Calculations on the Nb₂O₅(111) [C2/c]/Zn₃Mo₂O₉(102̄) [P2₁/m] interface with r2SCAN+rVV10 yield a separation work of 0.69 J/m2, a d_min (film–substrate) of 1.97 Å and an interfacial dipole of -0.35 eV.